First-principles data

Task: estimate the r2SCAN+rVV10 result for AgAuBaTe<sub>2</sub> in Cmme, no. 67 (remark: has imaginary modes).
Answer: maximum imaginary frequency in the phonon spectrum (given as negative) -49 1/cm, maximum phonon frequency 199 1/cm and frequency of the highest longitudinal optical (LO) mode at the Γ point 198 1/cm

Q: What does r2SCAN give for O<sub>4</sub>SnTi in Cmmm, no. 65 (remark: has imaginary modes)?
A: The maximum imaginary frequency in the phonon spectrum (given as negative) is -104 1/cm, the maximum phonon frequency is 810 1/cm and the frequency of the highest longitudinal optical (LO) mode at the Γ point is 805 1/cm.